Task: estimate the DFT (r2SCAN) result for HoNiGe3 [No. 65].
Answer: reflectance at 450 nm 51 %, reflectance at 550 nm 54 %, reflectance at 633 nm 57 % and reflectance at 650 nm 57 %

Q: What does DFT (r2SCAN) give for TiRh2 [No. 65]?
A: The reflectance at 450 nm is 62 %, the reflectance at 550 nm is 62 %, the reflectance at 633 nm is 62 % and the reflectance at 650 nm is 62 %.

Q: What does r²SCAN+rVV10 give for Cs3YTh2S6 [No. 12]?
A: The reflectance at 450 nm is 11 %, the reflectance at 550 nm is 10 %, the reflectance at 633 nm is 13 % and the reflectance at 650 nm is 13 %.

Q: What does DFT (r2SCAN) give for Pd4Pt3Ga [No. 12]?
A: The reflectance at 450 nm is 61 %, the reflectance at 550 nm is 64 %, the reflectance at 633 nm is 68 % and the reflectance at 650 nm is 69 %.

Q: What does DFT (r2SCAN) give for Zr4Pt2O [No. 139]?
A: The reflectance at 450 nm is 49 %, the reflectance at 550 nm is 49 %, the reflectance at 633 nm is 50 % and the reflectance at 650 nm is 51 %.

Task: estimate the DFT (r2SCAN) result for Ca2RhCuN [No. 123].
Answer: reflectance at 450 nm 55 %, reflectance at 550 nm 58 %, reflectance at 633 nm 60 % and reflectance at 650 nm 60 %

Task: estimate the DFT (r2SCAN) result for NdBe13 [No. 226].
Answer: reflectance at 450 nm 43 %, reflectance at 550 nm 45 %, reflectance at 633 nm 46 % and reflectance at 650 nm 47 %

Task: estimate the DFT (r2SCAN) result for Mg4Zn3 [P63/m].
Answer: reflectance at 450 nm 86 %, reflectance at 550 nm 85 %, reflectance at 633 nm 83 % and reflectance at 650 nm 83 %